compound	symmetry	functional	result
monoclinic Mo2CoNiSi8 (molybdenum cobalt nickel silicide)	P2/m	DFT-PBE	unit cell volume (Z = 1) 173.3 Å³
monoclinic intermetallic BaYZn3Ag	Cc	PET-OMat-S (machine-learned potential)	volume of the unit cell (24 atoms) 595.1 Å³
monoclinic rubidium difluoroiodate	P21	r²SCAN+rVV10	unit cell volume 430.8 Å³; number of formula units Z 4
rhombohedral Bi2SSe2	R3m	vdW-DF2	cell volume (hexagonal axes) 473.5 Å³; number of formula units Z 3
cubic Ce3Au3Sb4 (cerium gold antimonide)	I-43d	r²SCAN+rVV10	volume of the conventional unit cell 1025 Å³; number of formula units Z 4
orthorhombic intermetallic Ca3Sn5	Cmcm	DFT-r2SCAN	unit cell volume (Z = 4) 905.5 Å³; volume per atom 28.30 Å³
SrLuCuS3	Cmcm	DFT-r2SCAN	unit cell volume 505.2 Å³; number of formula units Z 4; volume per atom 21.05 Å³
orthorhombic RbLi2Be2H7 (rubidium lithium beryllium hydride)	Pnma	DFT-r2SCAN	cell volume V (48 atoms) 536.6 Å³
tetragonal Ba4HfZrSn2O12	I4/mmm	DFT-PBE	unit cell volume 593.9 Å³; number of formula units Z 2; volume per atom 14.85 Å³
orthorhombic intermetallic AgCuAu2Sn2	Immm	PET-OMAD-S (machine-learned potential)	unit cell volume 224.4 Å³; number of formula units Z 2
orthorhombic In2AuSb3 (indium gold antimonide)	Imm2	DFT-PBEsol	unit cell volume 388.8 Å³; number of atoms in the cell 12
cubic InNbF6 (indium niobium fluoride)	Fm-3m	DFT-r2SCAN	unit cell volume (32 atoms) 819.2 Å³
Fe2ZrSi2	I4/mmm	PET-OMat-S (machine-learned potential)	unit-cell volume 138.1 Å³; number of formula units Z 2
rhombohedral NaLuSe2 (sodium lutetium selenide)	R-3m	DFT-HSE06	conventional cell volume (hexagonal axes, 12 atoms) 298.0 Å³; volume per atom 24.84 Å³
BeCd2Zn5Se8	R3m	DFT-r2SCAN	unit-cell volume (hexagonal axes, Z = 3) 1127 Å³
KGe6	Cmcm	DFT-PBEsol	unit cell volume (28 atoms) 641.2 Å³